With r²SCAN, we obtain for CuGa5O8 in F-43m a CV,m at 50 K of 36 J/(mol K), a CV,m at 100 K of 99 J/(mol K), a CV,m at 200 K of 207 J/(mol K), a CV,m at 298 K of 266 J/(mol K), a CV,m at 600 K of 325 J/(mol K) and a CV,m at 1000 K of 340 J/(mol K). Calculations on RbUO3 in Pm-3m with r²SCAN+U yield a CV,m at 50 K of 25.5 J/(mol K), a CV,m at 100 K of 61.5 J/(mol K), a CV,m at 200 K of 96.0 J/(mol K), a CV,m at 298 K of 109.0 J/(mol K), a CV,m at 600 K of 120.0 J/(mol K) and a CV,m at 1000 K of 123.0 J/(mol K). With r²SCAN, we obtain for CsTl(SO4)2 in #147 a CV,m at 50 K of 72 J/(mol K), a CV,m at 100 K of 116 J/(mol K), a CV,m at 200 K of 168 J/(mol K), a CV,m at 298 K of 204 J/(mol K), a CV,m at 600 K of 260 J/(mol K) and a CV,m at 1000 K of 283 J/(mol K). With r²SCAN+rVV10, we obtain for Bi6TeO12 in #148 a CV,m at 50 K of 104 J/(mol K), a CV,m at 100 K of 211 J/(mol K), a CV,m at 200 K of 336 J/(mol K), a CV,m at 298 K of 395 J/(mol K), a CV,m at 600 K of 450 J/(mol K) and a CV,m at 1000 K of 466 J/(mol K). With r²SCAN, we obtain for MgBeSe2 in #122 a CV,m at 50 K of 21.2 J/(mol K), a CV,m at 100 K of 46.8 J/(mol K), a CV,m at 200 K of 74.8 J/(mol K), a CV,m at 298 K of 86.4 J/(mol K), a CV,m at 600 K of 96.0 J/(mol K) and a CV,m at 1000 K of 98.4 J/(mol K). Calculations on BaNb2O6 in #12 with r²SCAN yield a CV,m at 50 K of 35.1 J/(mol K), a CV,m at 100 K of 81.9 J/(mol K), a CV,m at 200 K of 141.3 J/(mol K), a CV,m at 298 K of 172.8 J/(mol K), a CV,m at 600 K of 207.0 J/(mol K) and a CV,m at 1000 K of 217.8 J/(mol K). Calculations on CsGa3S5 in #14 with r²SCAN+rVV10 yield a CV,m at 50 K of 68.4 J/(mol K), a CV,m at 100 K of 122.4 J/(mol K), a CV,m at 200 K of 180.9 J/(mol K), a CV,m at 298 K of 201.6 J/(mol K), a CV,m at 600 K of 218.7 J/(mol K) and a CV,m at 1000 K of 222.3 J/(mol K). Calculations on ZnGa2SiAs4 in #121 with r²SCAN yield a CV,m at 50 K of 50.4 J/(mol K), a CV,m at 100 K of 110.4 J/(mol K), a CV,m at 200 K of 164.8 J/(mol K), a CV,m at 298 K of 182.4 J/(mol K), a CV,m at 600 K of 195.2 J/(mol K) and a CV,m at 1000 K of 197.6 J/(mol K). Calculations on LaOI in #129 with r²SCAN+rVV10 yield a CV,m at 50 K of 27.0 J/(mol K), a CV,m at 100 K of 45.3 J/(mol K), a CV,m at 200 K of 61.5 J/(mol K), a CV,m at 298 K of 67.8 J/(mol K), a CV,m at 600 K of 72.9 J/(mol K) and a CV,m at 1000 K of 74.1 J/(mol K). Calculations on conichalcite CaCu(AsO4)(OH) with r²SCAN yield a CV,m at 50 K of 23.4 J/(mol K), a CV,m at 100 K of 68.4 J/(mol K), a CV,m at 200 K of 124.2 J/(mol K), a CV,m at 298 K of 154.8 J/(mol K), a CV,m at 600 K of 194.4 J/(mol K) and a CV,m at 1000 K of 208.8 J/(mol K). Calculations on LaYO3 in #11 with r²SCAN yield a CV,m at 50 K of 19.0 J/(mol K), a CV,m at 100 K of 48.0 J/(mol K), a CV,m at 200 K of 86.0 J/(mol K), a CV,m at 298 K of 103.0 J/(mol K), a CV,m at 600 K of 118.5 J/(mol K) and a CV,m at 1000 K of 122.5 J/(mol K). With r²SCAN, we obtain for Ca2InRhO6 in P21/c a CV,m at 50 K of 27 J/(mol K), a CV,m at 100 K of 83 J/(mol K), a CV,m at 200 K of 162 J/(mol K), a CV,m at 298 K of 200 J/(mol K), a CV,m at 600 K of 235 J/(mol K) and a CV,m at 1000 K of 244 J/(mol K). Experiment gives SrBi2Ta2O9 (Cmc21) a heat capacity of 286.6 J/(mol K) (298.15 K). With r²SCAN, we obtain for orthorhombic SrBi2Ta2O9 in #36 a CV,m at 50 K of 64 J/(mol K), a CV,m at 100 K of 140 J/(mol K), a CV,m at 200 K of 235 J/(mol K), a CV,m at 298 K of 280 J/(mol K), a CV,m at 600 K of 328 J/(mol K) and a CV,m at 1000 K of 342 J/(mol K). Measurements on Ni2Si (Pnma) find a heat capacity of 16.8 cal/(mol K) (293 K). Calculations on delta-Ni2Si with r²SCAN yield a CV,m at 50 K of 10.5 J/(mol K), a CV,m at 100 K of 33.6 J/(mol K), a CV,m at 200 K of 57.6 J/(mol K), a CV,m at 298 K of 66.0 J/(mol K), a CV,m at 600 K of 72.6 J/(mol K) and a CV,m at 1000 K of 74.1 J/(mol K). Calculations on Sc4BCl6 in #55 with r²SCAN yield a CV,m at 50 K of 47 J/(mol K), a CV,m at 100 K of 136 J/(mol K), a CV,m at 200 K of 218 J/(mol K), a CV,m at 298 K of 245 J/(mol K), a CV,m at 600 K of 266 J/(mol K) and a CV,m at 1000 K of 272 J/(mol K). Calculations on inverse trirutile Cr2WO6 in #136 with r²SCAN+U yield a CV,m at 50 K of 12.6 J/(mol K), a CV,m at 100 K of 48.6 J/(mol K), a CV,m at 200 K of 118.8 J/(mol K), a CV,m at 298 K of 160.2 J/(mol K), a CV,m at 600 K of 204.3 J/(mol K) and a CV,m at 1000 K of 216.9 J/(mol K).